Simulation summary

r²SCAN predicts that Mo4CP2 (Pbam) has a cell volume V (14 atoms) of 191.0 Å³.

r²SCAN gives ZnHgCa2S4 (R3m) a cell volume V (hexagonal axes) of 638.4 Å³ and a number of formula units Z of 3.

r2SCAN+rVV10 predicts that AlCrO4F (P41212) has a cell volume V (28 atoms) of 377.4 Å³ and a volume per atom of 13.48 Å³.

r²SCAN gives InSb3Al4N8 (R3m) a cell volume V (hexagonal axes, 48 atoms) of 685.1 Å³.

r²SCAN gives Fe3VSe4 (P-43m) (remark: doubtful) a cell volume V (8 atoms) of 178.0 Å³.

r²SCAN gives SnGe5 (P63mc) a cell volume V of 297.8 Å³ and a number of formula units Z of 2.

GGA-PBE gives Al3P2As (Imm2) a cell volume V (Z = 2) of 261.2 Å³.

r²SCAN gives RuZr2C (P63/mmc) a cell volume V of 124.9 Å³, a number of formula units Z of 2 and a volume per atom of 15.61 Å³.